Calculated properties

monoclinic TiSiO4 (No. 5)
functional: MACE-MPA-0 (machine-learned potential)
volume of the unit cell (Z = 4): 442.1 Å³

tetragonal ScAuTe2 (No. 122)
functional: AM05
volume of the unit cell: 518.0 Å³
number of formula units Z: 4

tetragonal PbSe2 (No. 136)
functional: PET-OMat-S (machine-learned potential)
volume of the unit cell (Z = 2): 193.1 Å³
volume per atom: 32.18 Å³

orthorhombic Pd2Ta (No. 63)
functional: r²SCAN
remark: doubtful
volume of the unit cell: 189.4 Å³
number of atoms in the cell: 12
volume per atom: 15.79 Å³

tetragonal Nd3Ge2Si4N11 (No. 100)
functional: r²SCAN
volume of the unit cell: 517.2 Å³
number of formula units Z: 2

L10 PtPd
functional: EAM (force field)
volume of the unit cell (Z = 1): 29.49 Å³

tetragonal CuPd5V4 (No. 83)
functional: PBEsol
volume of the unit cell (Z = 1): 135.3 Å³
volume per atom: 13.53 Å³

monoclinic PtSnSe4 (No. 12)
functional: PBE+D3(BJ)
volume of the unit cell (12 atoms): 275.0 Å³

cubic Ir3Co (No. 221)
functional: vdW-DF-C09
volume of the unit cell (Z = 1): 52.92 Å³

monoclinic Cu3KS2 (No. 12)
functional: r²SCAN
volume of the unit cell: 433.7 Å³
number of formula units Z: 4

cubic Ir2Ta (No. 227)
functional: r²SCAN
volume of the unit cell (24 atoms): 380.3 Å³
volume per atom: 15.85 Å³

monoclinic SnHf2S6 (No. 12)
functional: LDA
volume of the unit cell: 376.9 Å³
number of formula units Z: 2

orthorhombic GaLuBaO2Se2 (No. 62)
functional: r2SCAN+rVV10
volume of the unit cell: 621.6 Å³
number of atoms in the cell: 28

tetragonal Li16Au3Cu (No. 87)
functional: MACE-MPA-0 (machine-learned potential)
volume of the unit cell: 656.1 Å³
number of formula units Z: 2

rhombohedral BiAlCdTe (No. 160)
functional: HSE06+D3
volume of the unit cell (hexagonal axes): 381.4 Å³
number of atoms in the cell: 12
volume per atom: 31.78 Å³

B2 AlTi
functional: PBEsol
volume of the unit cell: 31.42 Å³
number of formula units Z: 1
volume per atom: 15.71 Å³

Mn2VO4 (C2/m)
functional: HSE06
remark: not the ground state
volume of the unit cell (Z = 2): 168.8 Å³

tetragonal Pt2Ru (No. 139)
functional: PET-OMAD-S (machine-learned potential)
volume of the unit cell (Z = 2): 86.49 Å³

tetragonal GaMoHf4 (No. 124)
functional: MACE-MPA-0 (machine-learned potential)
volume of the unit cell (12 atoms): 241.7 Å³
volume per atom: 20.14 Å³

rhombohedral WRb3O3F3 (No. 146)
functional: PBEsol
volume of the unit cell (hexagonal axes): 567.0 Å³
number of atoms in the cell: 30
volume per atom: 18.90 Å³

orthorhombic Pb8PtPd (No. 21)
functional: SevenNet-0 (machine-learned potential)
volume of the unit cell: 581.5 Å³
number of atoms in the cell: 20

rhombohedral SnGeSeTe (No. 160)
functional: PET-OMat-S (machine-learned potential)
volume of the unit cell (hexagonal axes): 341.8 Å³
number of atoms in the cell: 12
volume per atom: 28.49 Å³

cubic AlFeSr2O6 (No. 225)
functional: r2SCAN+U
volume of the unit cell: 432.4 Å³
number of formula units Z: 4
volume per atom: 10.81 Å³

rhombohedral Nb2TiC2 (No. 166)
functional: r2SCAN+D3(BJ)+SOC
volume of the unit cell (hexagonal axes, 15 atoms): 185.5 Å³
volume per atom: 12.37 Å³

trigonal Y3GeSe2 (No. 164)
functional: r²SCAN
volume of the unit cell (Z = 1): 148.6 Å³

orthorhombic Ag4VHf5 (No. 65)
functional: PBEsol
volume of the unit cell: 370.2 Å³
number of formula units Z: 2

tetragonal Ho2VO8P (No. 119)
functional: r²SCAN
volume of the unit cell: 299.5 Å³
number of formula units Z: 2

Ta5W4Al (P4/mmm)
functional: PBEsol
volume of the unit cell: 165.1 Å³
number of formula units Z: 1

monoclinic Al2Se2ClBr (No. 8)
functional: r2SCAN+D3(BJ)
volume of the unit cell: 339.3 Å³
number of formula units Z: 2

orthorhombic Cu3Fe (No. 63)
functional: PBEsol
volume of the unit cell: 183.5 Å³
number of formula units Z: 4

B2 RhAl (Pm-3m)
functional: PBEsol
volume of the unit cell: 26.53 Å³
number of formula units Z: 1
volume per atom: 13.26 Å³

tetragonal CuSr2 (No. 139)
functional: PBEsol
volume of the unit cell (6 atoms): 198.6 Å³